Within DFT (r2SCAN), TaWPd₆ (Pmm2) is found to have a mean Bader basin volume (Ta) of 12.8 Å³, a mean Bader basin volume (W) of 14.2 Å³ and a mean Bader basin volume (Pd) of 15.5 Å³.

YRh₂(100) covered by PtSn(101̄0) was studied in r2SCAN+rVV10, where its work of separation equals 3.19 J/m², its shortest distance across equals 2.61 Å and its contact potential equals 0.85 eV.

AcAgS₂ (P4̄2₁m) was studied in r2SCAN+rVV10, where its nearest neighbours (Ag–S) equals 2.65 Å and its nearest neighbours (Ac–S) equals 2.94 Å.

Within PBEsol+D4, ceria (CeO2) (Fm-3m) (+4.5% shear strain between [001] and [110]) is found to have a computed band gap of 2.00 eV. Experiment gives unstrained CeO2 (Fm-3m) a band gap of 3.2 eV (bulk).

PtAuCuZn (Pmmm) was studied in DFT (r2SCAN), where its volume equals 14.3 Å³ per atom.

Within r2SCAN+rVV10, the (010) surface plane of In₂Te₅(I) (outermost layer Te, subsurface Te and Te) is found to have a surface energy of 0.31 J/m².

Si_Ga in CaGa₂O₄ (P2₁/c) (Wyckoff position 4e at (0.29, 0.61, 0.62)) was studied in DD-RSH-CAM, where its transition level above valence band (+1/0) equals 6.76 eV and its transition level below conduction band (+1/0) equals 0.05 eV.

Within r2SCAN+U, AlWO4 (P-1) is found to have a density of 7.74 g/cm³. In experiments on AlWO4 (C2/m), the density is 7.69 g/cm³ (single crystal).

Holes in Cu₂CdSnTe₃S (Cm) was studied in r2SCAN+SOC (remark: The undoped crystal's own electrons and holes change the coefficient by 10 μV/K or more up to 10¹⁸ per cm³ at 300 K, up to 10¹⁹ at 600 K and up to 10²⁰ at 900 K, and the second set's often at heavier doping and lower temperature too. Those values, of which some even have their sign reversed, hang on the gap, and on giving electrons and holes the same relaxation time. r2SCAN usually makes a gap too narrow. HSE06 gives these bands a gap of 0.62 eV), where its Seebeck coefficient at 900 K (doping 1e+18 per cm³) equals -58 μV/K, its Seebeck coefficient at 900 K (doping 1e+19 per cm³) equals -13 μV/K, its Seebeck coefficient at 900 K (doping 1e+20 per cm³) equals 205 μV/K and its Seebeck coefficient at 900 K (doping 1e+21 per cm³) equals 127 μV/K.

Within OFR2, K2MgCoH6 (P-3m1) is found to have a computed band gap of 0.00 eV.

CdSn₂O₅ (Cmcm) was studied in hybrid DFT (HSE06), where its volume equals 14.0 Å³ per atom.

Sr₄CaGe₃ (I4/mcm) was studied in DFT (r2SCAN), where its nearest neighbours (Ge–Ge) equals 2.62 Å, its nearest neighbours (Sr–Ge) equals 3.19 Å and its nearest neighbours (Ca–Ge) equals 3.21 Å.

Within DFT (r2SCAN), CuPtSnS₄ (Imma) is found to have an absorption of a small sphere in water (400 to 700 nm) of 13 μm²/μm³ and an absorption of a small sphere in water (700 to 1350 nm) of 8.4 μm²/μm³.

Within PET-OMat-S (machine-learned potential), Mg₂HfRh₄In (P4/mmm) is found to have a lowest optical phonon at the zone centre (negative if imaginary) of 97.23 cm⁻¹.

Ca₂CuGe (P2₁/m) was studied in DFT (r2SCAN), where its magnetic moment equals 0.06 μB per atom.

Within DFT (r2SCAN), Ga2Al4O9 (P-3c1) (at 300 K) is found to have a cubic forces at classical thermal displacements percent of harmonic of 11, a four phonon percent of heat carrying phonons scattering of 3 and a tunnelling percent of conductivity of 5.

Ca₃Ru₂Zn₉ (Immm) was studied in DFT (r2SCAN), where its electrons per atom (filled shells, Ru 4d) equals 8.1, its band centre from the Fermi level (filled shells, Ru 4d) equals -1.76 eV, its electrons per atom (filled shells, Zn 3d) equals 10 and its band centre from the Fermi level (filled shells, Zn 3d) equals -7.38 eV.

Within DFT (r2SCAN), V4MoAl (P4/mmm) is found to have an interband ε2 (3 eV) of 20 and an interband ε2 (5 eV) of 11.

Mg₂In₈Sn (C2/m) was studied in DFT (r2SCAN), where its unscreened plasma energy of free electrons equals 6.51 eV, its least unscreened plasma energy over polarisations equals 6.03 eV, its lowest plasmon equals 11.36 eV, its plasmonic quality −ε1/ε2 at 633 nm equals 1.7, its sunlight absorbed by an opaque piece equals 14 % and its daylight through a 10 nm film equals 16 %.

Within DFT (r2SCAN), Fe₂Pd₉In (P4/mmm) is found to have a resistivity times mean free path along worst axis of 18.5 ×10⁻¹⁶ Ω m² and a spin polarisation of current of 59 %.

CaZn₂S₃ (C2/m) was studied in DFT (r2SCAN), where its formation energy equals -1.24 eV per atom.

Within perturbation theory (r2SCAN), ordered Sn₀.₅Ge₀.₅Te (R3m) (temperature: 600, bands: hse06, carriers: electrons, doping: 19) is found to have an electronic permittivity, as AMSET was given it of 17.4.

RbSm2CuS4 (Cmcm) was studied in DFT (r2SCAN), where its strongest infrared line equals 178 cm-1, its strongest infrared line's intensity equals 1025 km/mol, its total infrared intensity equals 3145 km/mol and its highest polar longitudinal frequency equals 326 cm-1.

Eu₄Bi₂O (I4/mmm) was studied in r2SCAN+rVV10, where its net spin moment (with spin-orbit coupling) equals 27.93 μB per formula unit.

Within r2SCAN+rVV10, HfZr₂Sb₄ (I4̄2d) is found to have a bulk modulus of 98 GPa.

The (110) surface plane of BaPdZn₂ (Cmcm) (slab thickness = 11.8 Å) was studied in DFT (PBEsol), where its surface energy equals 0.87 J/m².

The (001) surface of Ba2Ag(PO4)2 (C2/m) (ending in O over O and Ba) was studied in DFT (r2SCAN), where its surface energy equals 0.37 J/m².

Within r2SCAN+rVV10, Ca₅Sb₂Te₂ (Cmce) (temperature: 300 K) is found to have a lattice thermal conductivity within one 100 nm grain (a) of 0.87 W/(m K), a lattice thermal conductivity within one 100 nm grain (b) of 0.79 W/(m K) and a lattice thermal conductivity within one 100 nm grain (c) of 0.93 W/(m K).

Within r2SCAN+rVV10, BiI₃ (P3̄1m) is found to have a hole mass (in the ab plane) of 1.9 m_e and a hole mass (along c) of 1.5 m_e.

La₄Sb₂O (I4/mmm) was studied in r2SCAN+rVV10, where its states at the Fermi level per eV per atom of its element (La 5d) equals 1.08, its states at the Fermi level per eV per atom of its element (La 4f) equals 0.12, its states at the Fermi level per eV per atom of its element (Sb 5s) equals 0.005, its states at the Fermi level per eV per atom of its element (Sb 5p) equals 0.070 and its states at the Fermi level per eV per atom of its element (O 2p) equals 0.031.

Within DFT (r2SCAN), SrHfTaIr2 (I-4m2) is found to have a states at the Fermi level per eV per atom of its element (Sr 4d) of 0.41, a states at the Fermi level per eV per atom of its element (Hf 5d) of 0.69, a states at the Fermi level per eV per atom of its element (Ta 5d) of 0.99 and a states at the Fermi level per eV per atom of its element (Ir 5d) of 0.22.

Within DFT (r2SCAN), RbK2OCl (P4/mbm) is found to have a formation energy of -1.57 eV per atom.